First-principles data

Bi2CeLi2Na (P-3m1, trigonal); r²SCAN+rVV10; Na-site Vzz: -0.152 ×10²¹ V/m²; EFG asymmetry parameter η at the Na site: 0.00; abs(CQ) for Na: 0.382 MHz; highest nuclear quadrupole resonance frequency of sodium: 0.191 MHz; Li-site Vzz: 0.035 ×10²¹ V/m²; EFG asymmetry parameter η at the Li site: 0.00
Ag2HfI8 (C2/m, monoclinic); r²SCAN+rVV10; Ag-site Vzz: 11.3 ×10²¹ V/m²; EFG asymmetry parameter η at the Ag site: 0.20; Hf-site Vzz: -8.51 ×10²¹ V/m²; EFG asymmetry parameter η at the Hf site: 0.70; abs(CQ) for Hf: 693 MHz; highest nuclear quadrupole resonance frequency of hafnium: 141 MHz
C14H8Mn2N12W (P-1); r²SCAN+rVV10; W-site Vzz: 19.7 ×10²¹ V/m²; EFG asymmetry parameter η at the W site: 0.62
Sr3Ag2Sn7 (P2/m); r2SCAN; Ag-site Vzz: -1.87 ×10²¹ V/m²; EFG asymmetry parameter η at the Ag site: 0.04
AlMn2Pt5 (Pbam, orthorhombic); r2SCAN; Mn-site Vzz: 1.07 ×10²¹ V/m²; EFG asymmetry parameter η at the Mn site: 0.34; abs(CQ) for Mn: 8.51 MHz; highest nuclear quadrupole resonance frequency of manganese: 2.50 MHz; Al-site Vzz: 1.69 ×10²¹ V/m²; EFG asymmetry parameter η at the Al site: 0.06
Cu2In3La3Rh (P-62m, hexagonal); r2SCAN; Cu-site Vzz: 5.99 ×10²¹ V/m²; EFG asymmetry parameter η at the Cu site: 0.00; abs(CQ) for Cu: 31.9 MHz; highest nuclear quadrupole resonance frequency of copper: 15.9 MHz; In-site Vzz: -4.84 ×10²¹ V/m²; EFG asymmetry parameter η at the In site: 0.67
Ba5AuP (P21/m); r²SCAN+rVV10; P-site Vzz: 0.78 ×10²¹ V/m²; EFG asymmetry parameter η at the P site: 1
Ag2CeTe4Tl2 (C2/m, monoclinic); r²SCAN+rVV10; Tl-site Vzz: -3.37 ×10²¹ V/m²; EFG asymmetry parameter η at the Tl site: 0.68; Ag-site Vzz: -1.21 ×10²¹ V/m²; EFG asymmetry parameter η at the Ag site: 0.99
B2CsF8K (R-3m, rhombohedral); r2SCAN; Cs-site Vzz: 2.40 ×10²¹ V/m²; EFG asymmetry parameter η at the Cs site: 0.00; abs(CQ) for Cs: 0.199 MHz; highest nuclear quadrupole resonance frequency of cesium: 0.043 MHz; K-site Vzz: -1.60 ×10²¹ V/m²; EFG asymmetry parameter η at the K site: 0.00
Ti2Co2Pd (P4/mbm); r2SCAN; Ti-site Vzz: 2.75 ×10²¹ V/m²; EFG asymmetry parameter η at the Ti site: 0.16; abs(CQ) for Ti: 16.4 MHz; highest nuclear quadrupole resonance frequency of titanium: 3.51 MHz; Co-site Vzz: 1.82 ×10²¹ V/m²; EFG asymmetry parameter η at the Co site: 0.27
BiKNaRb (P63mc, hexagonal); r²SCAN+rVV10; Rb-site Vzz: -1.69 ×10²¹ V/m²; EFG asymmetry parameter η at the Rb site: 0.00; abs(CQ) for Rb: 5.45 MHz; highest nuclear quadrupole resonance frequency of rubidium: 2.72 MHz; K-site Vzz: -0.42 ×10²¹ V/m²; EFG asymmetry parameter η at the K site: 0.00
Sc4Pd2PtAu (R-3m); r2SCAN; Pd-site Vzz: -0.37 ×10²¹ V/m²; EFG asymmetry parameter η at the Pd site: 0.00; abs(CQ) for Pd: 5.84 MHz; highest nuclear quadrupole resonance frequency of palladium: 1.75 MHz
Y3RhPt2ZnIn2 (Amm2); r2SCAN; In-site Vzz: -2.72 ×10²¹ V/m²; EFG asymmetry parameter η at the In site: 0.57; abs(CQ) for In: 50.8 MHz; highest nuclear quadrupole resonance frequency of indium: 8.24 MHz
iron platinum (C2/m, monoclinic); r2SCAN; Fe-site Vzz: 1.73 ×10²¹ V/m²
As2K2O8Sn (P-3, trigonal); r2SCAN; K-site Vzz: -2.22 ×10²¹ V/m²; EFG asymmetry parameter η at the K site: 0.00; abs(CQ) for K: 3.24 MHz; highest nuclear quadrupole resonance frequency of potassium: 1.62 MHz; Sn-site Vzz: -0.79 ×10²¹ V/m²; EFG asymmetry parameter η at the Sn site: 0.00
Ag2F4MoO2 (C2/m, monoclinic); r²SCAN+rVV10; O-site Vzz: 3.53 ×10²¹ V/m²; EFG asymmetry parameter η at the O site: 0.78; abs(CQ) for O: 2.19 MHz; highest nuclear quadrupole resonance frequency of oxygen: 0.599 MHz; F-site Vzz: -7.33 ×10²¹ V/m²; EFG asymmetry parameter η at the F site: 0.78
BrLiO2Po (P21/m, monoclinic); r2SCAN; Br-site Vzz: -6.46 ×10²¹ V/m²; EFG asymmetry parameter η at the Br site: 0.78; abs(CQ) for Br: 48.2 MHz; highest nuclear quadrupole resonance frequency of bromine: 26.5 MHz
CaBr2·2H2O (C2/m, monoclinic); r²SCAN+rVV10; Ca-site Vzz: -3.88 ×10²¹ V/m²; EFG asymmetry parameter η at the Ca site: 0.11; abs(CQ) for Ca: 3.83 MHz; highest nuclear quadrupole resonance frequency of calcium: 0.820 MHz; O-site Vzz: -15.0 ×10²¹ V/m²; EFG asymmetry parameter η at the O site: 0.74
ZrTaC (C2/m); r2SCAN; Zr-site Vzz: 3.31 ×10²¹ V/m²; EFG asymmetry parameter η at the Zr site: 0.39; abs(CQ) for Zr: 14.1 MHz; highest nuclear quadrupole resonance frequency of zirconium: 4.12 MHz; Ta-site Vzz: 7.66 ×10²¹ V/m²; EFG asymmetry parameter η at the Ta site: 0.58
CeCuNTe (P4/nmm, tetragonal); r2SCAN; Cu-site Vzz: -0.27 ×10²¹ V/m²; EFG asymmetry parameter η at the Cu site: 0.00; abs(CQ) for Cu: 1.42 MHz; highest nuclear quadrupole resonance frequency of copper: 0.712 MHz; N-site Vzz: 0.60 ×10²¹ V/m²; EFG asymmetry parameter η at the N site: 0.00
NaSrTaS4 (P21/m); r²SCAN+rVV10; Na-site Vzz: -0.42 ×10²¹ V/m²; EFG asymmetry parameter η at the Na site: 0.94; abs(CQ) for Na: 1.07 MHz; highest nuclear quadrupole resonance frequency of sodium: 0.608 MHz; Sr-site Vzz: 3.26 ×10²¹ V/m²; EFG asymmetry parameter η at the Sr site: 0.95
Rb4NaPa3Te8 (R-3m); r²SCAN+rVV10; Na-site Vzz: 0.096 ×10²¹ V/m²; EFG asymmetry parameter η at the Na site: 0.35; abs(CQ) for Na: 0.242 MHz; highest nuclear quadrupole resonance frequency of sodium: 0.123 MHz
Mn2Ni2IrPtAl2 (P-4m2); r2SCAN; Mn-site Vzz: 0.70 ×10²¹ V/m²; EFG asymmetry parameter η at the Mn site: 0.99; abs(CQ) for Mn: 5.59 MHz; highest nuclear quadrupole resonance frequency of manganese: 1.48 MHz; Al-site Vzz: -0.53 ×10²¹ V/m²; EFG asymmetry parameter η at the Al site: 0.84
La5Sn3N (P63/mcm); r2SCAN; Sn-site Vzz: 10.2 ×10²¹ V/m²; EFG asymmetry parameter η at the Sn site: 0.33; N-site Vzz: -0.08 ×10²¹ V/m²; EFG asymmetry parameter η at the N site: 0.00; abs(CQ) for N: 0.040 MHz; highest nuclear quadrupole resonance frequency of nitrogen: 0.030 MHz